As2Te2Se (space group R-3m, #166) | HSE06+D3 | unit-cell volume (hexagonal axes) 398.7 Å³ | number of formula units Z 3
CsCa4As3 (space group P4/mmm, #123) | r²SCAN | unit-cell volume 291.3 Å³ | number of formula units Z 1
B2 TmCd | optB86b-vdW | unit-cell volume (2 atoms) 48.76 Å³
MnPSe3 (space group R-3, #148) | rev-vdW-DF2 | unit-cell volume (hexagonal axes) 687.0 Å³ | number of formula units Z 6 | volume per atom 22.90 Å³
CaScBi (space group P4/nmm, #129) | r2SCAN+rVV10 | unit-cell volume 170.2 Å³ | number of atoms in the cell 6 | volume per atom 28.37 Å³
zinc-blende InAs (space group F-43m) | r2SCAN+rVV10 | unit-cell volume 225.0 Å³ | number of atoms in the cell 8 | volume per atom 28.13 Å³
BaSrTi2O6 (space group Fm-3m) | PET-OMAD-S (machine-learned potential) | unit-cell volume 487.2 Å³ | number of atoms in the cell 40
TaIr (space group Pmma, #51) | r²SCAN | unit-cell volume (12 atoms) 190.2 Å³ | volume per atom 15.85 Å³
Hf3PtC2 (space group P-3m1, #164) | r²SCAN | unit-cell volume 87.90 Å³ | number of formula units Z 1
NiAs-type PtBi | LDA | unit-cell volume 88.94 Å³ | number of formula units Z 2
NaLiPdF6 (space group P312, #149) | PBEsol | unit-cell volume 114.8 Å³ | number of atoms in the cell 9 | volume per atom 12.76 Å³
Ru2Ni3Al2Si3 (space group Amm2) | MACE-MPA-0 (machine-learned potential) | unit-cell volume 240.6 Å³ | number of atoms in the cell 20 | volume per atom 12.03 Å³